Simulation summary

When barium manganese oxide (Ba₄Mn₃O₁₀) (space group Cmce) is calculated with r2SCAN+U, the volume of the unit cell is 955.4 Å³ and the number of atoms in the cell is 68. We ran PET-OMAD-S (machine-learned potential) on bcc Mo and found that its unit-cell volume is 30.66 Å³ and its number of atoms in the cell is 2. We ran PET-OMat-S (machine-learned potential) on Cd5HgS5Se (space group P31m) and found that its conventional cell volume is 322.9 Å³, its number of formula units Z is 1 and its volume per atom is 26.91 Å³. We ran r2SCAN+rVV10 on Rb2NiMnS4 (space group Fddd) and found that its volume of the conventional unit cell is 1629 Å³ and its number of formula units Z is 8. We ran GFN1-xTB (tight binding) on Mo₃WSSe₇ (space group P3m1) (remark: doubtful: it relaxed to a cell whose proportions differ from the given one's by over 8%) and found that its volume of the unit cell is 233.4 Å³ and its number of formula units Z is 1. We ran r2SCAN+rVV10 on Bi3InSe3Te3 (space group R3m) and found that its volume of the unit cell (hexagonal axes) is 931.8 Å³, its number of atoms in the cell is 30 and its volume per atom is 31.06 Å³. When orthorhombic perovskite FeTbO₃ is calculated with r2SCAN+U, the conventional cell volume (Z = 4) is 227.0 Å³. We ran r2SCANh on lanthanum indium aluminum hydride (La₃InAl₂H₁₈) (space group P3̄) and found that its cell volume is 238.3 Å³ and its number of formula units Z is 1.